DFT results

Compound; Symmetry; Theory; Unit cell volume [Å³]; Number of atoms in the cell
C12H14I2N2O8; P-1; r2SCAN+rVV10; 409.3; 38